Computed values

r²SCAN with HSE06 band edges run on aluminium nitride (#216), native nitrogen interstitial (remark: further charges may be stable) finished: ZPL (h⁺ capture at q = 0) = 2.44 eV, reorganisation energy λ for hole capture by a centre of charge 0 = 1.25 eV, mean phonon energy ħω for hole capture at q = 0 = 83 meV, lower limit on the Huang–Rhys factor for hole capture by a center of charge 0 = 15.0, classical energy barrier for hole capture by multiphonon emission at charge 0 = 0.28 eV, luminescence band maximum for radiative capture of a hole by the defect with charge 0 = 1.19 eV
r²SCAN+U+rVV10 run on MoMgF6 (#12) finished: net magnetization = 0.00 μB per atom
PBEsol run on AlB2-type MgB2 (P6/mmm) finished: density of electronic states g(E) within roughly 0.4 eV on either side of the Fermi level = 0.228 states/eV per atom
PET-OMAD-S (machine-learned potential) run on Cd2HgZnSe4 (Amm2) finished: minimum optical phonon frequency ω_min at the Γ point (imaginary modes negative) = 20.96 cm-1, orientation-averaged phonon thermal conductivity at 300 K = 1.430 W/(m K), mean phonon thermal conductivity κph at 300 K, excluding phonon-isotope scattering = 1.442 W/(m K)
HSE06 run on LiGaGe2Si5As2 (P31m) finished: computed direct gap Eg^dir = 1.52 eV
SevenNet-0+D3(BJ) (machine-learned potential) run on Zn4Cd2SOTe4 (#5) finished: enthalpy of formation = -0.51 eV per atom
r2SCAN run on GaSc4CSb (#63) finished: resistivity–mean free path product along the worst axis = 213 ×10⁻¹⁶ Ω m²
r²SCAN+rVV10 run on P21/m ZrS3(001) on Fm-3m ZrO2(110) finished: interfacial work of separation = 0.60 J m-2, minimum interfacial distance = 2.93 Å, interface dipole (ID) = -0.56 eV
r2SCAN run on LiPd6Be5 (Immm) finished: Drude plasma energy ħΩ_p = 5.90 eV, rms electron group velocity at EF = 8.45 ×10⁵ m/s, ρλ = 13.6 ×10⁻¹⁶ Ω m², smallest principal plasma frequency = 5.54 eV, maximum plasma energy ħω_p = 6.22 eV, best-axis ρλ = 12.4 ×10⁻¹⁶ Ω m²
PBEsol run on Ti2YN3 (#139) finished: elastic constant C33 = 457.1 GPa, elastic constant C44 = 145.9 GPa, Poisson's ratio (Hill) = 0.219, aggregate compressional wave velocity VP = 8.705 km s⁻¹, isotropic aggregate VS = 5.224 km s⁻¹, Debye temperature derived from elastic moduli = 773.3 K
r2SCAN run on HfZr2Ni3PdAs4 (Pm) finished: density of states at the Fermi energy including spin-orbit interaction = 0.16 per eV per atom
r²SCAN with HSE06 band edges run on cotunnite-type CaH2 (Pnma), Y on Ca's site, in the growth that favours it most finished: formation energy with the Fermi level at midgap = -0.63 eV